1. BaCdSe₂O₆ (R-3): SevenNet-0+D3(BJ) (machine-learned potential) unit cell volume (hexagonal axes) 501.2 Å³, number of formula units Z 3, volume per atom 16.71 Å³
2. MnFe2Sn3 (Cmmm): DFT (r2SCAN) cell volume 224.4 Å³, number of formula units Z 2